Simulation summary

HSE06+D3(BJ) predicts that monoclinic VReSe4 (space group Cm) has a cell volume (12 atoms) of 224.8 Å³ and a volume per atom of 18.74 Å³.

r2SCAN+rVV10 predicts that IO3 (space group C2/m) has a cell volume of 441.3 Å³ and a number of formula units Z of 8.

DFT-HSE06 predicts that tetragonal BaAgCuAs2 (space group I-4m2) has a unit cell volume (Z = 2) of 220.1 Å³ and a volume per atom of 22.01 Å³.

SevenNet-0+D3(BJ) (machine-learned potential) gives orthorhombic Cd3Mg2Se5 (space group Imm2) a volume of the conventional unit cell of 551.6 Å³, a number of formula units Z of 2 and a volume per atom of 27.58 Å³.

GFN1-xTB (tight binding) gives trigonal Ga2Al4NAs5 (space group P3m1) a unit cell volume of 247.4 Å³, a number of atoms in the cell of 12 and a volume per atom of 20.62 Å³.

DFT-PBEsol gives tetragonal Na4HgTl3 (space group P-4m2) a unit cell volume (Z = 1) of 198.9 Å³.

DFT-r2SCAN predicts that orthorhombic Mg5PdPt6 (space group Immm) has a unit cell volume of 369.1 Å³ and a number of atoms in the cell of 24.

DFT-r2SCAN gives orthorhombic CrMnZn (space group Imm2) a cell volume V (Z = 2) of 85.44 Å³.

DFT-r2SCAN predicts that MoSi2C3 (space group Cmc21) has a unit-cell volume (Z = 4) of 268.3 Å³ and a volume per atom of 11.18 Å³.

r2SCAN+rVV10 predicts that orthorhombic AgHgCd2InTeS4 (space group C222_1) has a cell volume V (Z = 4) of 1059 Å³.

LAK gives tetragonal Pb2AlBiO6 (space group P4/mmm) a unit cell volume (10 atoms) of 133.6 Å³.

SOGGA gives defect chalcopyrite CdAl2Se4 (space group I-4) a unit cell volume (14 atoms) of 348.8 Å³.